Computed values

With r2SCAN meta-GGA, we obtain for InZr3N5 in Cmcm, No. 63 a total magnetic moment per formula unit of 0.00 μ_B.
Calculations on KTiCl3 in P63/mmc with r2SCAN meta-GGA yield a total magnetic moment per formula unit of 0.00 μ_B.
With r2SCAN meta-GGA, we obtain for YSc12Al3 in P4/mmm, No. 123 a total magnetic moment per formula unit of 3.12 μ_B.
Calculations on NaMn3Br8 in C2/m with r2SCAN+U+rVV10 yield a total magnetic moment per formula unit of 14.00 μ_B.
With rSCAN, we obtain for TiMnO3-II a total magnetic moment per formula unit of 0.00 μ_B.
With r2SCAN+U, we obtain for Rb2NpPuO6 in Fm-3m, No. 225 a total magnetic moment per formula unit of 0.00 μ_B.
Calculations on Na2CaCu2Si2Se6 in C2 with r2SCAN+rVV10 yield a total magnetic moment per formula unit of 0.00 μ_B.
With GGA-PBEsol, we obtain for FeRuIr4 in P2/m, No. 10 (remark: another spin order may be lower) a total magnetic moment per formula unit of 1.91 μ_B.
With GGA-PBE, we obtain for La2MgSn2 in P4/mbm, No. 127 a total magnetic moment per formula unit of 0.00 μ_B.
Calculations on NaAg2MnBr6 in R3, No. 146 with r2SCAN+U+rVV10 yield a total magnetic moment per formula unit of 4.61 μ_B.
With r2SCAN meta-GGA, we obtain for Ge2N3H in P63/m, No. 176 a total magnetic moment per formula unit of 0.00 μ_B.
Calculations on Ir3Co in I4/mmm, No. 139 with r2SCAN-L yield a total magnetic moment per formula unit of 2.15 μ_B.
With r2SCAN meta-GGA, we obtain for Pt2InSe3 in P-3m1, No. 164 a total magnetic moment per formula unit of 0.00 μ_B.
Calculations on Sr2HfIrO6 in C2/m, No. 12 with BEEF-vdW yield a total magnetic moment per formula unit of 0.98 μ_B.
With r2SCAN meta-GGA, we obtain for Rb2NaLuF6 in C2/m, No. 12 a total magnetic moment per formula unit of 0.00 μ_B.
With PBE0, we obtain for Rb2BaO2 in Pbcn a total magnetic moment per formula unit of 0.00 μ_B.
With GGA-PBE, we obtain for CsVCl6 in C2/c a total magnetic moment per formula unit of 0.00 μ_B.
Calculations on LaRhH3 in Pm-3m, No. 221 with GGA-PBE yield a total magnetic moment per formula unit of 0.00 μ_B.
With r2SCAN+rVV10, we obtain for Ba3WN4 in Pbca, No. 61 a total magnetic moment per formula unit of 0.00 μ_B.
Calculations on Sc6MoAs2 in P-62m with r2SCAN meta-GGA yield a total magnetic moment per formula unit of 0.00 μ_B.
With WC, we obtain for Mn2FePtCo2 in P4mm, No. 99 (remark: another spin order may be lower) a total magnetic moment per formula unit of 12.76 μ_B.
Calculations on BeIn2SiN4 in I-42m, No. 121 with r2SCAN meta-GGA yield a total magnetic moment per formula unit of 0.00 μ_B.
Calculations on FeGe in P4/mmm, No. 123 with r2SCAN meta-GGA yield a total magnetic moment per formula unit of 0.00 μ_B.
Calculations on NaCl-type InSb with r2SCAN+rVV10 yield a total magnetic moment per formula unit of 0.00 μ_B.